DFT results

Formula  Space group  System  Theory  Change in volume [%]
Fe4Co2PdNi  P4mm  at 2 GPa  PBEsol  -0.887
AlCu$_{2}$GaY  I4mm  pressure: 15 GPa  PBEsol  -10.97
Ag$_{3}$Ba$_{2}$NiSi$_{2}$  P3m1  pressure: 6 GPa  r2SCAN  -8.431
K3Ag3SbAs  R3m  at 1.5 GPa  HSE06  -5.799
ordered Si$_{0.5}$Ge$_{0.25}$Sn$_{0.25}$  R3m  pressure: 2 GPa  r2SCAN  -2.590
PbB2ZrO6  R-3  at 12 GPa  HSE06  -9.176
NbIrCo  P63/mmc  at 4 GPa  r2SCAN  -1.362